| crystal | symmetry | functional | result |
|---|---|---|---|
| Hf3FePt12 | P4/mmm | r²SCAN | Fe–Pt nearest-neighbor distance 2.77 angstrom; shortest Pt–Pt distance 2.77 angstrom; Hf–Pt nearest-neighbor distance 2.79 angstrom |
| Rh3PdPt4 | I4/mmm | r²SCAN | bandgap calculated with spin–orbit coupling (SOC) 0.00 eV |